Formula & Space group & Functional & Remark & Result \\
\hline
LuO$_6$RuSr$_2$ & #14 & r²SCAN & - & crystal density 6.81 g cm⁻³; E$_{hull}$ (compound itself excluded from the hull) -43 meV per atom; cohesion energy 5.87 eV per atom \\
Ga$_5$P$_4$Sb & #8 & HSE06 & - & crystal density 4.509 g cm⁻³; mean nearest-neighbour distance 2.390 Å; cell parameter a 13.11 Å; unit-cell parameter b 3.955 Å; c lattice constant 9.694 Å; cell angle beta (conventional cell) 119.5 degrees \\
a-Zn$_{0.57}$Sn$_{0.29}$Mg$_{0.14}$O$_{1.29}$ & - & r2SCAN+rVV10 & a learned potential made the glass & mass per unit volume 5.735 g cm⁻³; tensile modulus 109.450 GPa; mean number of nearest neighbours around a cation 4.837; avg. bond length 2.027 Å; per-atom formation energy -1.805 eV per atom \\
BiO$_6$SbW & #5 & r²SCAN & - & crystal density 7.99 g cm⁻³; E$_{hull}$ (compound itself excluded from the hull) 13 meV per atom; cohesion energy 5.12 eV per atom \\